Na₄SbI (I4₁/amd) was studied in r²SCAN+rVV10, where its E above hull equals 54 meV atom⁻¹, its cohesive energy Ec equals 2.27 eV/atom, its calculated density equals 2.79 g cm⁻³ and its formation energy with SOC equals -0.806 eV/atom.
Within r²SCAN with spin–orbit coupling, conduction electrons in BiSbO₃ (Pnnm) is found to have a S (300 K, doping 1e+18 cm⁻³) of -545 μV K⁻¹, a S (300 K, doping 1e+19 cm⁻³) of -348 μV K⁻¹, a S (300 K, doping 1e+20 cm⁻³) of -162 μV K⁻¹ and a S (300 K, doping 1e+21 cm⁻³) of -42 μV K⁻¹.
D022 Pd₃Tl was studied in r2SCAN, where its Pd 4d partial density of states at the Fermi level per eV per Pd atom equals 0.27, its Tl 6s partial density of states at the Fermi level per eV per Tl atom equals 0.064 and its Tl 6p partial density of states at the Fermi level per eV per Tl atom equals 0.29.
La₃Sn₇ (Cmmm) was studied in r2SCAN, where its total DOS at the Fermi energy calculated with SOC equals 0.45 per eV per atom.
V₇Ni (I4/mmm) was studied in r2SCAN, where its average Ni spin magnetic moment within the atomic sphere equals 0.18 Bohr magnetons.
AgNbS₂ (P6₃/mmc) was studied in r2SCAN, where its EFG Vzz (Ag) equals -18.9 ×10²¹ V/m², its ηQ(Ag) equals 0.00, its EFG Vzz (Nb) equals -4.85 ×10²¹ V/m², its ηQ(Nb) equals 0.00, its Nb quadrupolar coupling constant CQ (absolute value) equals 37.6 MHz and its highest-frequency Nb NQR line equals 6.26 MHz.
Within r²SCAN+U+rVV10, Cs5FeO4 (P21/c) is found to have a formation energy from the elements of -1.51 eV/atom.
Within r²SCAN+rVV10, Cd3Mn2Te5 (I-4m2) is found to have a Mn-projected spin moment magnitude from a calculation with spin-orbit coupling of 4.34 Bohr magnetons.